Simulation summary

Compound & Space group & Case & Functional & Result \\
\hline
TaFe$_{2}$NiO$_{6}$ & P1, triclinic & - & r²SCAN & largest atomic moment 3.63 μB; magnetisation 0.77 T; lead of parallel spins over the best other order -59.5 meV per magnetic atom \\
Ca2YbRuO6 & P21/c & U: 5, valence: 3 & r²SCAN+U, with Yb³⁺ and U = 5 eV & position of the highest filled 4f level by r2SCAN+U -3.2 eV; position of the lowest empty 4f level by r2SCAN+U 2.7 eV \\
CuYSi$_{2}$ & Cmcm, orthorhombic & - & r²SCAN, from the optical spectrum & plasma energy of the free electrons 3.47 eV \\
ZnRh$_{2}$H$_{2}$ & Imm2, orthorhombic & - & GGA-PBEsol & density 10.10 g/cm³; states at Fermi level 0.34 per eV per atom \\